Simulation summary

When K₂NaPaO₄ (No. 10) is calculated with r2SCAN meta-GGA, the electron occupation of the 3p subshell per potassium atom is 5.9, the centroid of the occupied K 3p PDOS (E_VBM = 0) is -12.72 eV, the electron occupation of the 6d subshell per protactinium atom is 1.7, the centroid of the occupied Pa 6d PDOS (E_VBM = 0) is -2.61 eV, the electron occupation of the 5f subshell per protactinium atom is 1.5 and the centroid of the occupied Pa 5f PDOS (E_VBM = 0) is -1.36 eV.

When Zr₃Au₄Ge₄ (No. 6) is calculated with r2SCAN meta-GGA, the electron occupation of the 4d subshell per zirconium atom is 3.1, the centre of gravity of the occupied Zr 4d states with respect to the Fermi energy is -2.61 eV, the electron occupation of the 5d subshell per gold atom is 9.5, the centre of gravity of the occupied Au 5d states with respect to the Fermi energy is -5.56 eV, the electron occupation of the 4s subshell per germanium atom is 1.5 and the centre of gravity of the occupied Ge 4s states with respect to the Fermi energy is -9.23 eV.